r²SCAN with spin–orbit coupling predicts that Cd2ZnSe2S in Cmc21 has an intrinsic S at T = 900 K (DOS scattering model) of -815 μV/K.

hybrid DFT (HSE06) predicts that the platinum rhodium boride PtRhB₂ in I4̄m2, No. 119 (remark: doubtful: the cell is unstable against strain in DFT) has a c11 of 244.7 GPa, a c12 of 331.2 GPa, a c13 of 124.7 GPa, a c33 of 217.3 GPa and a c44 of 17.49 GPa.

hybrid DFT (HSE06) predicts that ordered Rb₀.₅Li₁.₅S in C2/m, No. 12 has a computed minimum direct band gap of 4.14 eV and a computed energy gap including spin-orbit interaction of 4.14 eV.

r²SCAN+rVV10 predicts that the barium gold arsenide BaAuAs₂ in Cmcm, No. 63 has a computed energy gap including spin-orbit interaction of 0.00 eV.

r²SCAN+rVV10 gives the rubidium potassium lead chloride RbK₂PbCl₅ in Immm, No. 71 an energy above the convex hull of 99 meV atom⁻¹, a cohesive energy Ec of 3.30 eV/atom, a ρ of 2.91 g/cm³ and an E_form (SOC) of -1.896 eV/atom.

DFT (r2SCAN) gives the Nb-W-Mo compound Nb₃W₄Mo₄ in C2/m, No. 12 a real part of the relative permittivity at 633 nm of -3.0 and an ε″(633 nm) of 26.

r²SCAN+rVV10 predicts that Zr₀.₆₅Ba₀.₁₉Ti₀.₁₆O₁.₈₁ glass (remark: a learned potential made the glass) has a harmonic specific heat at 500 K of 0.518 J/g·K and a harmonic specific heat at 600 K of 0.534 J/g·K.

DFT (r2SCAN) predicts that the titanium niobium phosphide Ti₂NbP₂ in P4/mbm, No. 127 has an unscreened Drude plasma energy of 3.88 eV, a smallest principal value of unscreened ħω_p of 3.22 eV, a ħω of the lowest plasmon of 20.28 eV, a −ε1/ε2 at 633 nm of 0.07, an opaque-surface solar absorptance α_sol of 41 % and a daylight transmission at 10 nm thickness of 28 %.

DFT (r2SCAN) gives the Sr-Au-In-Ga compound Sr₂Au₆InGa in C2/m, No. 12 an E_form of -0.52 eV/atom.

r²SCAN+rVV10 gives C₁₃H₁₈O₆ in C2, No. 5 a dNN(C–H) of 1.08 Å, a dNN(C–O) of 1.21 Å and a distance between nearest carbon atoms of 1.34 Å.

DFT (r2SCAN) gives Sr₃O₂(SO₄) in Cmc2₁, No. 36 an electric field gradient (EFG) Vzz at sulfur nuclei of 0.77 ×10²¹ V/m², an electric field gradient asymmetry η at the sulfur nucleus of 0.04, a magnitude of the S quadrupole coupling constant of 1.29 MHz and a position of the highest-frequency peak in the sulfur NQR spectrum of 0.644 MHz.

DFT (r2SCAN) gives a (100)-oriented surface of scandium platinum silicide ScPt₂Si in Cmcm, No. 63 (top layer ScPt₂Si, then ScPt₂Si) an out-of-plane displacement of outer scandium atoms (positive away from the slab centre) of -0.21 Å, an out-of-plane displacement of outer platinum atoms (positive away from the slab centre) of -0.13 Å and an out-of-plane displacement of outer silicon atoms (positive away from the slab centre) of 0.17 Å.

DFT (r2SCAN) predicts that the Ni-Au-Zn compound NiAu₄Zn₃ in P4/mmm, No. 123 has a ρλ figure of merit along the worst transport axis of 10.3 ×10⁻¹⁶ Ω m².

DFT (r2SCAN) predicts that C4H12Cl2PdS2 in P21/c has a band gap Eg neglecting spin-orbit coupling (r2SCAN) of 2.34 eV.

r²SCAN+rVV10 gives Ba3UVS6 in R-3c an energy above the convex hull of 0.0 meV atom⁻¹, a cohesive energy Ec of 5.44 eV/atom, a ρ of 5.26 g/cm³ and an E_form (SOC) of -2.157 eV/atom.

HLE17 gives CrIr2Sn in Fm-3m a density of states N(E) averaged over approximately EF ± 0.2 eV of 0.639 states/eV per atom, a mean magnitude of the group velocity on the Fermi surface of 2.765 10⁵ m/s, a spin polarization around the Fermi energy of 75.38 % and a maximum atom-resolved spin moment of 3.779 μB.